r2SCAN, harmonic run on lonsdaleite Ge finished: edge wavenumber ratio ν_high/ν_low for the first gap in the r2SCAN lattice vibration spectrum (1 in the absence of a gap) = 1, zero-point energy (r2SCAN) = 35.5 meV atom⁻¹, r²SCAN-calculated S_vib at 298 K = 31.6 J/(mol K) [expt.: Ge (cubic, Fd-3m): standard entropy = 31.1 J/(mol K) (298 K)]